Calculated properties

* Pnnm FeAs2(010) on Pnma ScAlO3(001): r2SCAN+rVV10 work of separation 1.22 J/m2, shortest distance across the interface 1.92 Å, interface dipole potential step ΔV 0.603 eV
* P-3m1 TiTe2(0001) on Fm-3m Cu(111): r2SCAN+rVV10 work of separation 1.24 J/m2, shortest distance across the interface 2.52 Å, CPD 0.124 eV
* NbSe2 (0001) grown on ZrNi3 (0001): r2SCAN+rVV10 work of separation 2.16 J/m2, shortest distance across the interface 2.36 Å, CPD 1.05 eV
* Cu(111) on VC(001) (rock salt structure): r2SCAN+rVV10 work of separation 2.45 J/m2, W_adh (upper limit 2 × metal surface energy) 2.45 J/m2, equilibrium wetting angle θ_eq 71 deg, interface distance d_int 1.99 Å
* Zr5Te6 (10-11) grown on Ba2ZrO4 (001): r2SCAN+rVV10 (remark: this method failed a lab check: work of separation) work of separation 0.61 J/m2
* ScB2 (10-11) grown on PtSe2 (0001): r2SCAN+rVV10 work of separation 1.24 J/m2, shortest distance across the interface 2.06 Å, CPD -1.13 eV
* AgBr (111) grown on GaAs (111)B, fit 3: r2SCAN+rVV10 work of separation 0.859 J/m2, shortest distance across the interface 2.46 Å, interface dipole potential step ΔV 0.664 eV
* HfSi (001) grown on BaB2Se6 (001): r2SCAN+rVV10 (remark: this method failed a lab check: work of separation) work of separation 1.26 J/m2
* Ta2C (01-11) grown on PdSe (110): r2SCAN+rVV10 (remark: this method failed a lab check: work of separation) work of separation 2.45 J/m2
* interface between Tl (0001) and ε-TaN-structured TaN (10−11): r2SCAN+rVV10 work of separation 1.45 J/m2, W_adh (upper limit 2 × metal surface energy) 0.94 J/m2, equilibrium wetting angle θ_eq 0 deg, interface distance d_int 2.06 Å
* Fm-3m RbI(100) on Fm-3m NaBr(100): r2SCAN+rVV10 work of separation 0.179 J/m2, shortest distance across the interface 3.26 Å, interface dipole potential step ΔV -0.289 eV
* SrO (100) grown on SrCO3 (101): r2SCAN+rVV10 work of separation 0.689 J/m2, shortest distance across the interface 2.44 Å, interface dipole potential step ΔV -0.479 eV
* P4/mmm TiAlN2(001) [rock salt (100)] on Cmce Ga(001), fit 2: r2SCAN+rVV10 work of separation 1.61 J/m2, shortest distance across the interface 2.32 Å, CPD -2.59 eV
* interface between Pd (001) and NaF (110): r2SCAN+rVV10 (remark: this method failed a lab check: a work of adhesion's change between two substrates) work of separation 0.72 J/m2, W_adh (upper limit 2 × metal surface energy) 0.72 J/m2, equilibrium wetting angle θ_eq 131 deg
* NiAl (110) grown on CsCl (110): r2SCAN+rVV10 (remark: this method failed a lab check: work of separation) work of separation 0.38 J/m2
* hexagonal GaN (10-10) grown on ZnSiO3 (100): r2SCAN+rVV10 work of separation 2.18 J/m2, shortest distance across the interface 1.89 Å, interface dipole potential step ΔV 0.291 eV
* Sb2AsS2 (20-1) grown on orthorhombic perovskite BaTiO3 (010): r2SCAN+rVV10 work of separation 0.512 J/m2, shortest distance across the interface 2.30 Å, interface dipole potential step ΔV 0.523 eV
* ThRh3 (100) grown on SrO (100): r2SCAN+rVV10 (remark: this method failed a lab check: work of separation) work of separation 1.47 J/m2
* SrAg5 (10-10) grown on CuTe (001): r2SCAN+rVV10 work of separation 1.09 J/m2, shortest distance across the interface 2.82 Å, CPD -1.58 eV
* Si (111) grown on Si2N2O (010): r2SCAN+rVV10 work of separation 2.44 J/m2, shortest distance across the interface 1.77 Å, interface dipole potential step ΔV -0.27 eV
* Fm-3m TaN(100) on P-4m2 AlInAs2(100) [zincblende (110)]: r2SCAN+rVV10 (remark: this method failed a lab check: work of separation) work of separation 1.58 J/m2
* Ti2InN (0001) grown on KLuS2 (0001): r2SCAN+rVV10 (remark: this method failed a lab check: work of separation) work of separation 0.367 J/m2
* interface between Ba (110) and ZrSi (210): r2SCAN+rVV10 work of separation 1.42 J/m2, W_adh (upper limit 2 × metal surface energy) 0.80 J/m2, equilibrium wetting angle θ_eq 0 deg, interface distance d_int 2.47 Å
* P63/mmc Mg(0001) on P63/mmc Pr(0001): r2SCAN+rVV10 work of separation 1.66 J/m2, shortest distance across the interface 3.17 Å, CPD 0.499 eV
* CaZnF4 (112) grown on YCuS2 (100), fit 2: r2SCAN+rVV10 work of separation 1.06 J/m2, shortest distance across the interface 2.10 Å, interface dipole potential step ΔV -0.727 eV
* BaTe2 (112) grown on CdSiAs2 (110): r2SCAN+rVV10 work of separation 0.561 J/m2, shortest distance across the interface 2.63 Å, interface dipole potential step ΔV -0.971 eV
* interface between Nb (110) and Al-terminated Ti2AlC (0001): r2SCAN+rVV10 work of separation 3.92 J/m2, W_adh (upper limit 2 × metal surface energy) 3.92 J/m2, equilibrium wetting angle θ_eq 55 deg, interface distance d_int 2.25 Å
* YZn (110) grown on HfB2 (10-11): r2SCAN+rVV10 work of separation 3.02 J/m2, shortest distance across the interface 2.23 Å, CPD -0.62 eV
* Sc3InN (111) grown on Sb2TeSe2 (0001): r2SCAN+rVV10 (remark: this method failed a lab check: work of separation) work of separation 1.62 J/m2
* Li (111) grown on WSe2 (0001): r2SCAN+rVV10 (remark: this method failed a lab check: work of separation) work of separation 0.60 J/m2
* interface between Sb (0001) and SrSnO3 (001): r2SCAN+rVV10 (remark: this method failed a lab check: a work of adhesion's change between two substrates) work of separation 0.56 J/m2, W_adh (upper limit 2 × metal surface energy) 0.56 J/m2
* SrO2 (001) grown on Cd2GeAs4 (001): r2SCAN+rVV10 work of separation 0.70 J/m2, shortest distance across the interface 1.72 Å, interface dipole potential step ΔV -0.56 eV